DFT results

| formula | symmetry | theory | result |
|---|---|---|---|
| monoclinic Br<sub>4</sub>LiSb | P2/m | r2SCAN+rVV10 | m<sub>h</sub>* (DOS) 1.2 m₀; valence band effective density of states N<sub>v</sub> at room temperature 3.4e+19 cm⁻³; VB1–VB2 splitting 0.73 eV |
| monoclinic BrFeHO | C2/m | r2SCAN+U+rVV10 | m<sub>h</sub>* (DOS) 14 m₀; valence band effective density of states N<sub>v</sub> at room temperature 1.3e+21 cm⁻³; spacing between the uppermost valence band and the next one of like spin 0.01 eV |
| orthorhombic SSeZr | Pmn2<sub>1</sub> | r2SCAN+rVV10 | m<sub>h</sub>* (DOS) 1.4 m₀; valence band effective density of states N<sub>v</sub> at room temperature 4.2e+19 cm⁻³; VB1–VB2 splitting 0.00 eV |
| monoclinic GeI<sub>4</sub>Pb | C2/m | r2SCAN+rVV10 | m<sub>h</sub>* (DOS) 2.8 m₀; valence band effective density of states N<sub>v</sub> at room temperature 1.2e+20 cm⁻³; VB1–VB2 splitting 0.01 eV |
| Y2I2Cl | C2/m | r2SCAN+rVV10 | m<sub>h</sub>* (DOS) 11 m₀; valence band effective density of states N<sub>v</sub> at room temperature 9.7e+20 cm⁻³; VB1–VB2 splitting 0.21 eV |
| Lu(HSeO3)(SeO3)·2H2O | P212121 | r2SCAN+rVV10 | m<sub>h</sub>* (DOS) 6.7 m₀; valence band effective density of states N<sub>v</sub> at room temperature 4.3e+20 cm⁻³; VB1–VB2 splitting 0.00 eV |
| monoclinic Br<sub>3</sub>MnN | C2/m | r2SCAN+U+rVV10 | m<sub>h</sub>* (DOS) 9.4 m₀; valence band effective density of states N<sub>v</sub> at room temperature 7.3e+20 cm⁻³; spacing between the uppermost valence band and the next one of like spin 0.13 eV |
| monoclinic Br<sub>6</sub>GeHf | C2/m | r2SCAN+rVV10 | m<sub>h</sub>* (DOS) 0.82 m₀; valence band effective density of states N<sub>v</sub> at room temperature 1.9e+19 cm⁻³; VB1–VB2 splitting 0.82 eV |